Calculated properties

According to PET-OMAD-S (machine-learned potential), CsLiCu<sub>2</sub>Br<sub>4</sub> (I222, No. 23) has a conventional cell volume of 491.3 Å³, a number of atoms in the cell of 16 and a volume per atom of 30.70 Å³.
At the r²SCAN level, Sr<sub>2</sub>Ti<sub>3</sub>O<sub>8</sub> (C2/m, No. 12) shows a conventional cell volume (Z = 2) of 346.1 Å³.
According to GGA-PBE, AuZnGaAs2 (P2/m) has a cell volume V (5 atoms) of 103.6 Å³.
According to GGA-PBEsol, CsNa<sub>2</sub>LaCl<sub>6</sub> (R3, No. 146) has a cell volume (hexagonal axes) of 908.7 Å³ and a number of atoms in the cell of 30.
At the r²SCAN level, tetragonal dimolybdenum boride (I4/mcm, No. 140) shows a unit cell volume (12 atoms) of 145.7 Å³.
According to r²SCAN+rVV10, La<sub>5</sub>RhTe<sub>4</sub> (P4/nmm, No. 129) has a unit cell volume of 652.0 Å³, a number of atoms in the cell of 20 and a volume per atom of 32.60 Å³.
According to r²SCAN+U, Cs<sub>8</sub>Cu<sub>6</sub>MnF<sub>30</sub> (Fm-3m, No. 225) has a unit-cell volume (180 atoms) of 6849 Å³.
At the PET-MAD-S 1.6 (machine-learned potential) level, Ag<sub>2</sub>CuAl (Pmm2, No. 25) shows a unit cell volume (Z = 2) of 120.8 Å³.
At the r²SCAN level, ZrAu2Ga (Fm-3m) shows a unit cell volume (Z = 4) of 290.1 Å³.
At the GGA-PBEsol level, LaZnGaAl<sub>2</sub> (Imm2, No. 44) shows a volume of the unit cell (Z = 2) of 197.1 Å³ and a volume per atom of 19.71 Å³.
At the r²SCAN level, Sn<sub>2</sub>Pb<sub>4</sub>SiO<sub>8</sub> (I-4m2, No. 119) shows a cell volume of 584.5 Å³, a number of formula units Z of 2 and a volume per atom of 19.48 Å³.
At the GGA-PBEsol level, Nb<sub>2</sub>Pt<sub>3</sub>Co<sub>3</sub> (P-4m2, No. 115) shows a unit-cell volume (8 atoms) of 108.5 Å³.
According to r²SCAN, Mg<sub>2</sub>CuAlS<sub>4</sub> (I-42m, No. 121) has a cell volume (Z = 2) of 326.4 Å³ and a volume per atom of 20.40 Å³.
At the r²SCAN level, Gd<sub>8</sub>O<sub>5</sub>N<sub>4</sub>H<sub>2</sub> (R3m, No. 160) shows a volume of the conventional unit cell (hexagonal axes, Z = 3) of 818.5 Å³.
According to BEEF-vdW, Fe<sub>6</sub>ZnGe (P4/mmm, No. 123) has a conventional cell volume (Z = 1) of 98.15 Å³ and a volume per atom of 12.27 Å³.
At the GGA-PBEsol level, Zr<sub>2</sub>PbC MAX phase shows a cell volume V (Z = 2) of 145.4 Å³.
At the r²SCAN level, Al2PAs (R-3m) shows a unit cell volume (hexagonal axes, 12 atoms) of 205.3 Å³ and a volume per atom of 17.11 Å³.
According to MACE-MPA-0 (machine-learned potential), Hg<sub>3</sub>STe<sub>2</sub> (I-4m2, No. 119) has a unit-cell volume of 403.2 Å³, a number of atoms in the cell of 12 and a volume per atom of 33.60 Å³.
At the MACE-MPA-0 (machine-learned potential) level, RhIn<sub>2</sub> (Fm-3m, No. 225) shows a unit cell volume of 260.6 Å³ and a number of formula units Z of 4.
According to r²SCAN, Sr<sub>2</sub>ZrTiO<sub>6</sub> (P4/mmm, No. 123) has a cell volume (10 atoms) of 131.5 Å³ and a volume per atom of 13.15 Å³.
According to r²SCAN+rVV10, LaOs<sub>2</sub>B<sub>2</sub> (Fddd, No. 70) has a cell volume V (Z = 8) of 610.8 Å³.
According to GGA-PBE, BiAlO<sub>3</sub> (R3m, No. 160) has a unit cell volume (hexagonal axes, 15 atoms) of 174.6 Å³.
According to r²SCAN, RbCdSbBr5Cl (P1) has a cell volume of 333.0 Å³, a number of atoms in the cell of 9 and a volume per atom of 37.00 Å³.
At the PET-MAD-S 1.6 (machine-learned potential) level, Cu<sub>4</sub>ClI<sub>3</sub> (Cm, No. 8) shows a unit-cell volume (16 atoms) of 403.9 Å³.